Simulation summary

Calculations on orthorhombic YMoN3 (space group Pmc21, No. 26) with r2SCAN meta-GGA yield a square root of the per-axis mean-square displacement (MSD) of Y at 0 K of 0.036 Å, a square root of the per-axis mean-square displacement (MSD) of Mo at 0 K of 0.032 Å and a square root of the per-axis mean-square displacement (MSD) of N at 0 K of 0.057 Å. With r2SCAN+rVV10, we obtain for Pt3TeS8 (space group R-3m) an ionization potential of the 2D sheet of 5.36 eV, an electron affinity of an isolated layer of 4.75 eV, a monolayer thickness t (top to bottom atomic plane) of 2.76 Å, a layer strain upon isolation from the bulk of -0.2 %, a d_interlayer (bulk) of 5.72 Å and a nearest atom-pair distance across the interlayer gap of 3.51 Å. With DFT (PBEsol), we obtain for cubic MnAl (space group Pm-3m, No. 221) (+1% biaxial strain parallel to (110)) a magnetic moment of 0.9 μB per atom. Calculations on triclinic C14H14F3NO3 (space group P-1, No. 2) with r2SCAN+rVV10 yield a m_e* (DOS) of 6.8 mₑ, a N_C (300 K) of 4.4e+20 per cm³, a splitting between the lowest and second-lowest conduction bands of 0.15 eV, a valence-band hole effective mass of 11 mₑ, a hole DOS effective mass of 9.6 mₑ and an effective density of states at the valence band edge at room temperature of 7.5e+20 per cm³. With HSE06 hybrid DFT, we obtain for Cl on O's site in SrTe3O8 (space group P42/m) (site 8k at 0.19 0.59 0.19) a transition level (+1/-1) above E_v of 2.55 eV and a transition level (+1/-1) below E_c of 1.18 eV. With r2SCAN+rVV10, we obtain for rhombohedral BiSbTe2S (space group R3m, No. 160) a square root of the per-axis mean-square displacement (MSD) of Bi at 0 K of 0.038 Å, a square root of the per-axis mean-square displacement (MSD) of Sb at 0 K of 0.045 Å, a square root of the per-axis mean-square displacement (MSD) of Te at 0 K of 0.041 Å and a square root of the per-axis mean-square displacement (MSD) of S at 0 K of 0.060 Å. With r2SCAN meta-GGA, we obtain for Y4Ni3PdAs4 (space group Pmm2) an average volume per atom of 19 Å³/atom. Calculations on monoclinic FeF4 (space group P21/c, No. 14) with r2SCAN+U+rVV10 shifted to the HSE06 gap yield a n (λ = 589 nm, E at 5° to c) of 1.80, a refractive index n_b at 589 nm of 1.86 and a n (λ = 589 nm, E nearly ⊥ bc) of 2.13. Calculations on rhombohedral K2MnSn3O8 (space group R3m, No. 160) with HSE06 hybrid DFT yield a formation energy of -1.7 eV/atom. Calculations on Sr2Ni4GeSb3 (space group P-4m2) with r2SCAN meta-GGA yield a mean Bader atomic volume of strontium of 18.0 Å³, a mean Bader atomic volume of nickel of 15.9 Å³, a mean Bader atomic volume of germanium of 20.3 Å³ and a mean Bader atomic volume of antimony of 25.8 Å³. With r2SCAN+rVV10, we obtain for rhombohedral AgSn2Bi (space group R-3m, No. 166) an absorptive part of the interband relative permittivity at 3 eV of 7.4 and an absorptive part of the interband relative permittivity at 5 eV of 3.1. Calculations on TaPt2 (space group Cmcm) with r2SCAN meta-GGA yield a Ta 5d contribution to N(E_F) in states per eV per Ta atom of 0.50 and a Pt 5d contribution to N(E_F) in states per eV per Pt atom of 0.14. With r2SCAN with HSE06 band edges, we obtain for the Sb_Sn defect in tetragonal Mg2SnGeP4 (space group I-4, No. 82) an E_ZPL (hole capture, initial charge 0) of 1.57 eV, a relaxation energy for hole capture in charge state 0 of 0.30 eV, an average vibrational quantum for hole capture by a center of charge 0 of 31 meV, a lower bound on the Huang–Rhys factor S for hole capture in charge state 0 of 9.6, a classical energy barrier for hole capture by multiphonon emission at charge 0 of 1.37 eV and a vertical emission energy for radiative hole capture by the 0 state of 1.28 eV. With r2SCAN+U, we obtain for double perovskite Sr2NiReO6 a magnetization of 0.29 T and a Fermi-level spin polarization of 100 %. Calculations on the Na(110) [Im-3m]/AlSb(110) [F-43m] interface with r2SCAN+rVV10 yield a shortest film–substrate distance of 3.03 Å and an interface dipole potential step ΔV of -1.39 eV. Calculations on tetragonal Cd4BeSe5 (space group I-4, No. 82) with r2SCAN+rVV10 yield a formation energy of -0.8 eV/atom.